Ni7Pt in No. 225 | r²SCAN | magnitude of ms(Ni) with SOC: 0.84 μ_B | magnitude of ms(Pt) with SOC: 0.32 μ_B | total spin magnetic moment with spin-orbit coupling: 5.72 μB per formula unit
C9H4Cl3IO in No. 2 | r2SCAN+rVV10 shifted to the HSE06 gap | threshold energy for direct absorption of 1 per micrometer: 4.41 eV | theoretical absorption onset relative to the band gap: 0.05 eV | threshold energy for direct absorption of 10 per micrometer: 4.70 eV | direct optical absorption coefficient α at λ = 589 nm: 0.00 per μm | ideal PCE at 0.5 μm absorber thickness (direct transitions only): 0.0 %
GdCuPb in P63mc | HSE | theoretical energy gap: 0.00 eV
Nb2NiRuSn2 in No. 122, holes in the valence band | r2SCAN with spin–orbit coupling (remark: The undoped crystal's own electrons and holes change the coefficient by 10 μV/K or more up to 10¹⁹ per cm³ at 600 K and up to 10²⁰ at 900 K, and the second set's often at heavier doping and lower temperature too. Those values, of which some even have their sign reversed, hang on the gap, and on giving electrons and holes the same relaxation time. HSE06 gives these bands a gap of 0.58 eV) | thermopower at 600 K for a doping level of 1e+18 cm⁻³: 109 uV/K | thermopower at 600 K for a doping level of 1e+19 cm⁻³: 324 uV/K | thermopower at 600 K for a doping level of 1e+20 cm⁻³: 205 uV/K | thermopower at 600 K for a doping level of 1e+21 cm⁻³: 154 uV/K
VSe in P63/mmc | r²SCAN | valence-band hole effective mass within the ab plane: 2.3 m_e | mh* (∥ c): 4.1 m_e
Ag6SnF12 in R-3 | r²SCAN | bulk modulus: 62 GPa
strontium yttrate in No. 227, evaluated at temperature T = 600 K | r²SCAN | cubic force at classical thermal amplitudes (% of harmonic): 22 | percentage of the inverse lifetime of heat-carrying phonons due to four-phonon collisions: 6 | off-diagonal contribution to lattice thermal conductivity in percent: 9
A15 Zr3Au | r²SCAN | superconducting gap Δ: 0.51 meV | relative spread of the superconducting gap: 36 % | λL: 68 nm | ξ: 84 nm | phonon-enhanced Sommerfeld coefficient: 15 mJ/(K² mol of formula units) | sum of the spin-up and spin-down DOS at the Fermi energy: 0.96 per eV per atom
CsMoO2(PO4) in Fddd | r2SCAN with spin–orbit coupling | spin-orbit-induced spin splitting in the valence band: 0.00 meV | linear-in-k valence-band spin-splitting parameter: 0.00 eV Å | conduction-electron spin splitting: 0.00 meV | linear spin-splitting coefficient of the conduction band: 0.00 eV Å
YZrTe4 in P2/m | r2SCAN+rVV10 | V/N: 32.7 A^3/atom
C6H5FN2 in No. 2 | HISS (remark: doubtful) | effective mass of electrons: 4.35 m_e
CaHo2ZrN4 in No. 139 | r²SCAN | V/N: 13.7 A^3/atom
Pb3SbF9 in No. 129 | r²SCAN | high-frequency relative permittivity: 3.12
Mn3Co4Ge(114) in No. 139, outermost layer Mn3Co4Ge, subsurface Mn3Co4Ge | r²SCAN | vertical relaxation of surface cobalt (negative towards the centre of the slab): 0.06 Å | vertical relaxation of surface manganese (negative towards the centre of the slab): -0.02 Å | vertical relaxation of surface germanium (negative towards the centre of the slab): -0.08 Å
zinc-blende GaP in F-43m, Ga on P's site | HSE | emission bandwidth at 300 K for electron capture by a center of charge 0: 0.33 eV
CaPd2Zn3 in No. 63 | r²SCAN | absolute value of the nuclear quadrupole coupling constant of palladium: 149 MHz | highest nuclear quadrupole resonance frequency of palladium: 44.1 MHz